Crystal  Symmetry  Theory  Remark  Result
CaYSc2SiAs  P4/nmm  r2SCAN  the magnetic order is undecided  total magnetic moment 1.59 μB per formula unit
tetragonal CoO  P42/mmc  PBE  -  net magnetic moment per formula unit 0.50 μB
orthorhombic Li4Sr3Sb4  Immm  r2SCAN  -  net moment 0.00 μB per formula unit
MgIr3Sn6  I4/mmm  r2SCAN  -  total magnetic moment 0.00 μB/formula unit
hexagonal BaMoO3  P63/mmc  r2SCAN  -  total spin moment 0.00 μB/formula unit
rhombohedral LiTaO2  R3m  HSE06  -  magnetic moment 0.00 μB per formula unit
tetragonal Tl2ZnSiSe4  I-42m  HSEsol  -  total magnetic moment per formula unit 0.00 μB
orthorhombic Fe4TeSeO12  Cmmm  HSEsol  another spin order may be lower  magnetic moment 4.00 μB per formula unit
Mn2FeZnC  P4/mmm  r2SCAN  -  net moment per formula unit 0.00 μB
cubic TiAgAl2  Fm-3m  SCAN  another spin order may be lower  total spin moment per formula unit 1.66 μB
tetragonal Ti2Co3Ni2Al3  P4mm  MN15-L  doubtful; another spin order may be lower  total spin moment 2.67 μB/formula unit
cubic TiNbCo4  F-43m  LDA  -  total magnetic moment 0.00 μB per formula unit
cubic spinel MgV2O4  -  PBEsol  not the ground state  magnetic moment 3.79 μB/formula unit
Zr2Fe  Cmcm  LDA  -  net magnetic moment 0.00 μB/formula unit
rhombohedral La4Co3Ru  R-3m  r2SCAN  -  magnetic moment per formula unit 0.00 μB
rhombohedral La2CuCoO6  R-3  r²SCAN+U  -  magnetic moment per formula unit 2.0 μB
orthorhombic Co5NiGe3  Pnma  r2SCAN  the magnetic order is undecided  net magnetic moment 4.67 μB/formula unit
triclinic KBa2MnCl8  P-1  r²SCAN+U+rVV10  -  net magnetic moment per formula unit 4.00 μB
hexagonal CoBC  P-6m2  WC  another spin order may be lower  magnetic moment 1.61 μB per formula unit
orthorhombic VWO5  Amm2  LDA  another spin order may be lower  total magnetic moment 0.62 μB/formula unit
tetragonal FeNi5Au2N2  I4/mmm  PBEsol  another spin order may be lower  net magnetic moment 3.73 μB/formula unit
tetragonal ThAl12  I4/mmm  r2SCAN  -  total magnetic moment 0.00 μB/formula unit
tetragonal K2Zn2PdO4  P42/m  r2SCAN  -  total spin moment 0.00 μB/formula unit
LiCa3La3Mg6Au8Te6  P4/nmm  r2SCAN  -  net magnetic moment 0.00 μB per formula unit
monoclinic LiAsSe2  Pm  r²SCAN+rVV10  -  magnetic moment per formula unit 0.00 μB
orthorhombic CuCrO4  Cmcm  PBE  -  total spin moment per formula unit 0.00 μB
triclinic AuSeO3  P-1  r²SCAN+D4  -  total spin moment 0.00 μB/formula unit
cubic Sc4SbTe3  Pm-3m  r2SCAN  -  net moment 0.00 μB/formula unit
tetragonal Ca2CoVO6  P4/mmm  PBEsol  another spin order may be lower  net moment 1.69 μB/formula unit
trigonal CoAlNi  P3m1  LDA  another spin order may be lower  magnetic moment per formula unit 0.84 μB
cubic MnCo3  Pm-3m  r²SCAN+rVV10  -  magnetic moment per formula unit 8.95 μB
A15 Zr3Sn  -  r2SCAN  -  total magnetic moment per formula unit 1.0 μB